Calculated properties

Calculations on MnAl₂I₄Br₄ [C2/m] with r2SCAN+U+rVV10 yield a hole mass (at 17° from [10−1]) of 3.5 m_e, a hole mass (along b) of 7.1 m_e and a hole mass (at 23° from [101]) of 33 m_e.

With GW (G0W0 from r2SCAN), we obtain for Cs2S3 [Cmc21] a calculated band gap of 3.4 eV.

Calculations on TaO(AsO₄) [Pnma] with r2SCAN yield an energy above hull of 9 meV/atom, a cohesive energy of 5.79 eV/atom, a density of 5.05 g/cm³ and a formation energy with spin-orbit coupling of -2.214 eV/atom.

Calculations on KBe2AlF8 [R-3m] with r2SCAN yield an electrons per atom (filled shells, K 3p) of 6.0, a band centre from the valence band top (filled shells, K 3p) of -9.70 eV, an electrons per atom (filled shells, Al 3p) of 0.5, a band centre from the valence band top (filled shells, Al 3p) of -4.40 eV, an electrons per atom (filled shells, F 2p) of 5.7 and a band centre from the valence band top (filled shells, F 2p) of -2.19 eV.

Calculations on I41/amd Mo2N(100) on Pnma SrHfO3(010), fit 3 with r2SCAN+rVV10 (remark: this method failed a lab check: work of separation) yield a work of separation of 2.48 J/m².

With PBEsol, we obtain for MgO [Fm-3m] a calculated widest gap near the Fermi level of 4.653 eV and a calculated gap between filled and empty levels of 4.653 eV. In the lab, it shows a band gap of 7.7 eV (rock salt).

Calculations on Sc₇In₃ [Immm] with r2SCAN yield a shear modulus of 43 GPa and a Young's modulus of 108 GPa.

With HISS, we obtain for Cs₂PuBr₆ [P-3m1] a largest spin moment on one atom of 4.087 μB.

Calculations on La3RuN [Pnma] with r2SCAN yield a plasma frequency of 2.33 eV, a rms Fermi velocity of 2.99 ×10⁵ m/s, a resistivity times mean free path of 29.4 ×10⁻¹⁶ Ω m², a lowest plasma frequency of 1.84 eV, a highest plasma frequency of 2.67 eV and a resistivity times mean free path along best axis of 23.6 ×10⁻¹⁶ Ω m².

Calculations on Li₂AcPO [Cmcm] with r2SCAN yield a distance to the next valence band of 0.24 eV.

With r2SCAN with spin–orbit coupling, we obtain for mobile electrons in SrCaLaSbO₆ [Pc] a highest power factor over relaxation time (300 K) of 3.0 ×10¹⁰ W/(m K² s), a highest power factor over relaxation time (600 K) of 7.8 ×10¹⁰ W/(m K² s) and a highest power factor over relaxation time (900 K) of 12 ×10¹⁰ W/(m K² s).

With AM05, we obtain for the (110) surface of Pd₇SnP₂ [Fmmm] (4.0 Å thin film) (remark: doubtful: it includes the strain energy of another functional's geometry) a surface energy of 1.4 J/m2.

Calculations on Ga7AlS8 [P3m1] (-1% uniaxial strain along [11-20]) with rVV10 yield a lowest optical phonon at the zone centre (negative if imaginary) of 15.12 cm⁻¹.

Calculations on the (0001) surface of Mg₃Sb₂ (magnesium antimonide) [P-3m1] (terminated by Mg over Sb, from the bulk band edges) with HSE06 yield a surface ionization energy of 3.6 eV. When Mg3Sb2 (P-3m1) is measured, the surface ionisation energy is 3.8 eV (photoemission threshold).

Calculations on Y₅GeSe₄ [Immm] with r2SCAN yield a shear modulus of 47.0 GPa, a Young's modulus of 118 GPa, a Poisson ratio of 0.25, a density of 5.69 g/cm³, a hydrostatic bulk modulus of 79.3 GPa and a universal anisotropy index of 1.3.

Calculations on CaEuRh₂Sn₄ [Amm2] with r2SCAN yield a sizes of spin moments (with spin-orbit coupling, Eu) of 6.72 μB.